Simulation summary

With HSE, we obtain for Cd2Ni3Pt3 (Pmmm, No. 47) a total magnetic moment per atom of 0.36 μB per atom. Calculations on Ag2Br6Cu (P21/c, No. 14) with r²SCAN+rVV10 yield a total magnetic moment per atom of 0.00 μB per atom.